Fe4GaRh2Si (space group P-4m2, tetragonal) | DFT (r2SCAN) | average QTAIM atomic volume of Fe: 10.8 Å³ | average QTAIM atomic volume of Rh: 16.2 Å³ | average QTAIM atomic volume of Ga: 11.7 Å³ | average QTAIM atomic volume of Si: 11.7 Å³
AsCuNU (space group P4/nmm, tetragonal) | DFT (r2SCAN) | average QTAIM atomic volume of U: 17.3 Å³ | average QTAIM atomic volume of Cu: 12.7 Å³ | average QTAIM atomic volume of As: 20.7 Å³ | average QTAIM atomic volume of N: 10.8 Å³
C16H15BrN2OS2 (space group P-1) | r2SCAN+rVV10 | average QTAIM atomic volume of C: 10.4 Å³ | average QTAIM atomic volume of H: 6.0 Å³ | average QTAIM atomic volume of O: 13.3 Å³ | average QTAIM atomic volume of N: 12.4 Å³ | average QTAIM atomic volume of S: 28.1 Å³ | average QTAIM atomic volume of Br: 35.9 Å³
Y6Mg23Sb (space group Fm-3m) | DFT (r2SCAN) | average QTAIM atomic volume of Y: 21.7 Å³ | average QTAIM atomic volume of Mg: 24.6 Å³ | average QTAIM atomic volume of Sb: 43.2 Å³